SCAN run on La3SnP4 (space group No. 221) (remark: doubtful: the cell and its end members may not have kept one structure) finished: enthalpy of mixing ΔH_mix from the Fm-3m end members SnP and LaP = 104.0 meV/atom